When Ag2Bi3NaSe6 (C2/m) is calculated with r2SCAN+rVV10, the band centre from the valence band top (filled shells, Se 4p) is -2.69 eV.
When CuPbRbS2 (P2/c) is calculated with r2SCAN+rVV10, the band centre from the valence band top (filled shells, Cu 3d) is -2.27 eV, the electrons per atom (filled shells, S 3p) is 4.9 and the band centre from the valence band top (filled shells, S 3p) is -2.46 eV.
When KZnPuBr6 (P-31c) is calculated with r2SCAN+U, the band centre from the valence band top (filled shells, Pu 5f) is -0.61 eV, the electrons per atom (filled shells, Br 4p) is 5.5 and the band centre from the valence band top (filled shells, Br 4p) is -2.04 eV.
We ran r²SCAN on CuS5Sr2Te (Cmc21) and found that its band centre from the valence band top (filled shells, S 3p) is -2.49 eV.
We ran r2SCAN+rVV10 on Br8Ga2KNa (R-3) and found that its band centre from the valence band top (filled shells, Br 4p) is -1.25 eV.